First-principles data

We ran DFT-r2SCAN on YCeP2 in R-3m and found that its CIELAB lightness L* is 67, its color coordinate a* is 3, its b* value is 2 and its CIELAB chroma C* is 3.
When Ni2B in I4/mcm is calculated with DFT-r2SCAN (remark: metallic, and in good metals electrons carry most of the heat), the electronic thermal conductivity LσT at 300 K (Wiedemann–Franz) is 90 W/m-K, the Pugh's ductility index (B/G) is 2.44, the longitudinal sound velocity is 7.18 km s⁻¹, the vt is 3.70 km s⁻¹, the mean acoustic wave velocity is 4.14 km s⁻¹, the characteristic Debye temperature Θ is 603 K and the κph,min is 1.9 W/m-K.
We ran DFT-r2SCAN on Sc4Mg in I4/mmm and found that its ρλ along the worst axis is 37.6 ×10⁻¹⁶ Ω m² and its spin polarization P of the electric current is -21 %.
When MnAg2KCl8 in P-1 is calculated with r2SCAN+U+rVV10, the K 3p orbital occupancy per atom is 6.0, the centroid of the occupied K 3p PDOS (E_VBM = 0) is -12.22 eV, the Ag 4d orbital occupancy per atom is 9.5, the centroid of the occupied Ag 4d PDOS (E_VBM = 0) is -3.26 eV, the Mn 3d orbital occupancy per atom is 5.1 and the centroid of the occupied Mn 3d PDOS (E_VBM = 0) is -4.02 eV.